{"formula": "SnPtYLi", "sg": "F-43m", "xc": "DFT-r2SCAN", "volume of the unit cell [Å³]": 301.3, "number of atoms in the cell": 16, "volume per atom [Å³]": 18.83}
{"formula": "Zr2Lu2Se7", "sg": "Fd-3m", "xc": "DFT-r2SCAN", "volume of the unit cell [Å³]": 2340, "number of formula units Z": 8, "volume per atom [Å³]": 26.59}
{"formula": "Cd8TeSe6S", "sg": "F-43m", "xc": "Stillinger-Weber (force field)", "volume of the unit cell [Å³]": 1795, "number of formula units Z": 4}
{"formula": "eulytite (Bi4Si3O12)", "xc": "DFT-HSE06", "volume of the unit cell [Å³]": 1111, "number of formula units Z": 4}
{"formula": "Na2SeO", "sg": "P6_3mc", "xc": "DFT (LDA)", "volume of the unit cell [Å³]": 139.5, "number of formula units Z": 2, "volume per atom [Å³]": 17.44}
{"formula": "CuTa", "sg": "P4/nmm", "xc": "DFT-r2SCAN", "volume of the unit cell [Å³]": 59.36, "number of formula units Z": 2}
{"formula": "Au3V2P3", "sg": "C2/m", "xc": "r2SCAN+rVV10", "volume of the unit cell [Å³]": 2416, "number of formula units Z": 20, "volume per atom [Å³]": 15.10}
{"formula": "Cu4I3Cl", "sg": "P-43m", "xc": "DFT-PBEsol", "volume of the unit cell (8 atoms) [Å³]": 194.2}